Task: estimate the rev-vdW-DF2 result for Rb4SeS (space group P4/mmm).
Answer: unit-cell volume 243.1 Å³ and number of formula units Z 1